Computed values

rhombohedral Cr2BiCo3O8 (#166) by DFT (r2SCAN) (remark: another spin order may be lower) -> net magnetic moment 4.00 μB per formula unit
rhombohedral BiCl3 (#148) by r2SCAN+D4 -> net moment 0.00 μB per formula unit
B20 FeGe (P213) by r2SCAN+rVV10 (remark: in its own antiferromagnetic order) -> magnetic moment per formula unit 0.00 μB
cubic NaMnH3 (#221) by DFT (PBE) (remark: not the ground state) -> magnetic moment per formula unit 0.00 μB
orthorhombic Sr2MgUS5 (#36) by DFT (r2SCAN) -> net moment per formula unit 2.00 μB
tetragonal Tl3Mn2F7 (#139) by DFT (r2SCAN) -> total magnetic moment per formula unit 0.00 μB
trigonal Cr2Nb2C3Si (#156) by DFT-LDA (remark: another spin order may be lower) -> net magnetic moment per formula unit 1.06 μB
trigonal FeCoNi2 (#164) by DFT (r2SCAN) (remark: another spin order may be lower) -> magnetic moment per formula unit 6.08 μB
tetragonal YPd2Si2 (#139) by DFT (r2SCAN) -> net magnetic moment 0.00 μB/formula unit
rock-salt BaPo by r2SCAN+rVV10 -> total magnetic moment 0.00 μB/formula unit
SrGa2S4 (Cccm) by r2SCAN+rVV10 -> net moment 0.00 μB/formula unit
monoclinic TeBr (#12) by r2SCAN+rVV10 -> net magnetic moment 0.00 μB per formula unit
MnZrSe3 (R-3) by r2SCAN+rVV10 -> magnetic moment per formula unit 0.00 μB
orthorhombic CaRhIr (#63) by DFT (r2SCAN) -> magnetic moment 0.00 μB/formula unit
monoclinic Gd2Y3P4 (#12) by DFT (PBE) -> net magnetic moment per formula unit 0.00 μB
monoclinic Ba2Ti3O8 (#15) by r2SCAN+U -> net magnetic moment per formula unit 0.00 μB
hexagonal Rb3RhIrI9 (#187) by vdW-DF-cx -> net moment per formula unit 0.00 μB
orthorhombic Th2Ru2Pb (#65) by DFT (r2SCAN) -> net magnetic moment per formula unit 0.00 μB
rhombohedral BeGa2O4 (#148) by r2SCAN+rVV10 -> net magnetic moment 0.00 μB/formula unit
monoclinic PrNiAs2 (#11) by DFT (PBEsol) (remark: 4f moments left out) -> net moment 0.00 μB per formula unit
AlCrVO7 (P1) by r2SCAN+U -> total spin moment per formula unit 0.00 μB
tetragonal Nb5Fe (#123) by DFT (r2SCAN) (remark: doubtful) -> net moment 0.39 μB/formula unit
hexagonal TaAu2 (#191) by DFT (r2SCAN) -> net magnetic moment 0.00 μB per formula unit
cubic VIr (#221) by DFT-LDA -> total magnetic moment 1.07 μB/formula unit